Calculated properties

| Formula | Space group | Functional | Result |
|---|---|---|---|
| Mg$_2$Hf$_2$Ir$_3$ | R$\bar{3}$m | DFT-r2SCAN | principal component of the electric field gradient at the magnesium site -1.51 ×10²¹ V/m²; EFG asymmetry parameter η at the Mg site 0.00; Mg quadrupolar coupling constant C$_Q$ (absolute value) 7.26 MHz; highest pure quadrupole resonance frequency of magnesium 2.18 MHz; EFG asymmetry parameter η at the Hf site 0.00 |
| CsRbGeTe$_2$Se | C2/m | r²SCAN+rVV10 | principal component of the electric field gradient at the cesium site 5.11 ×10²¹ V/m²; EFG asymmetry parameter η at the Cs site 0.52; Cs quadrupolar coupling constant C$_Q$ (absolute value) 0.424 MHz; highest pure quadrupole resonance frequency of cesium 0.088 MHz; principal component of the electric field gradient at the rubidium site 2.40 ×10²¹ V/m²; EFG asymmetry parameter η at the Rb site 0.48 |
| ThScZn2Ga2 | P-3m1 | DFT-r2SCAN | principal component of the electric field gradient at the gallium site 3.55 ×10²¹ V/m²; EFG asymmetry parameter η at the Ga site 0.00; Ga quadrupolar coupling constant C$_Q$ (absolute value) 14.7 MHz; highest pure quadrupole resonance frequency of gallium 7.34 MHz |
| Y2ZrS5 | Cmcm | r²SCAN+rVV10 | principal component of the electric field gradient at the yttrium site 1.76 ×10²¹ V/m²; EFG asymmetry parameter η at the Y site 0.38; principal component of the electric field gradient at the zirconium site 7.81 ×10²¹ V/m²; EFG asymmetry parameter η at the Zr site 0.35; Zr quadrupolar coupling constant C$_Q$ (absolute value) 33.3 MHz; highest pure quadrupole resonance frequency of zirconium 9.75 MHz |
| orthorhombic AlGa3Cl6 | Cmc21 | r²SCAN+rVV10 | principal component of the electric field gradient at the aluminum site -0.59 ×10²¹ V/m²; EFG asymmetry parameter η at the Al site 0.95; Al quadrupolar coupling constant C$_Q$ (absolute value) 2.09 MHz; highest pure quadrupole resonance frequency of aluminum 0.557 MHz |
| LiAgZrSe3 | P21/m | DFT-r2SCAN | principal component of the electric field gradient at the lithium site 0.113 ×10²¹ V/m²; EFG asymmetry parameter η at the Li site 0.12; Li quadrupolar coupling constant C$_Q$ (absolute value) 0.110 MHz; highest pure quadrupole resonance frequency of lithium 0.055 MHz; principal component of the electric field gradient at the silver site -4.57 ×10²¹ V/m²; EFG asymmetry parameter η at the Ag site 0.56 |
| Sr2PbTiO6 | P21/c | DFT-r2SCAN | principal component of the electric field gradient at the titanium site 0.29 ×10²¹ V/m²; EFG asymmetry parameter η at the Ti site 0.56; Ti quadrupolar coupling constant C$_Q$ (absolute value) 1.72 MHz; highest pure quadrupole resonance frequency of titanium 0.356 MHz |
| Ti$_4$InC$_2$As | P$\bar{6}$m2 | DFT-r2SCAN | principal component of the electric field gradient at the indium site -24.2 ×10²¹ V/m²; EFG asymmetry parameter η at the In site 0.00; In quadrupolar coupling constant C$_Q$ (absolute value) 451 MHz; highest pure quadrupole resonance frequency of indium 75.2 MHz; principal component of the electric field gradient at the carbon site 0.21 ×10²¹ V/m²; EFG asymmetry parameter η at the C site 0.00 |
| monoclinic Rb2Rh2US6 | C2/m, No. 12 | DFT-r2SCAN | principal component of the electric field gradient at the rubidium site -9.25 ×10²¹ V/m²; EFG asymmetry parameter η at the Rb site 0.15; Rb quadrupolar coupling constant C$_Q$ (absolute value) 29.9 MHz; highest pure quadrupole resonance frequency of rubidium 15.0 MHz; principal component of the electric field gradient at the rhodium site 1.43 ×10²¹ V/m²; EFG asymmetry parameter η at the Rh site 0.94 |
| Sr$_2$ZnSbO$_6$ | I4/m | DFT-r2SCAN | principal component of the electric field gradient at the strontium site -3.38 ×10²¹ V/m²; EFG asymmetry parameter η at the Sr site 0.00; Sr quadrupolar coupling constant C$_Q$ (absolute value) 24.9 MHz; highest pure quadrupole resonance frequency of strontium 4.15 MHz; principal component of the electric field gradient at the zinc site 0.31 ×10²¹ V/m²; EFG asymmetry parameter η at the Zn site 0.00 |
| BaMgZnBi$_2$ | P3m1 | r²SCAN+rVV10 | principal component of the electric field gradient at the barium site -2.02 ×10²¹ V/m²; EFG asymmetry parameter η at the Ba site 0.00; Ba quadrupolar coupling constant C$_Q$ (absolute value) 11.5 MHz; highest pure quadrupole resonance frequency of barium 5.77 MHz; principal component of the electric field gradient at the magnesium site -0.13 ×10²¹ V/m²; EFG asymmetry parameter η at the Mg site 0.00 |
| CsNa$_2$NpO$_5$ | Immm | DFT-r2SCAN | principal component of the electric field gradient at the cesium site 14.1 ×10²¹ V/m²; EFG asymmetry parameter η at the Cs site 0.58; Cs quadrupolar coupling constant C$_Q$ (absolute value) 1.17 MHz; highest pure quadrupole resonance frequency of cesium 0.242 MHz; principal component of the electric field gradient at the sodium site 1.31 ×10²¹ V/m²; EFG asymmetry parameter η at the Na site 0.41 |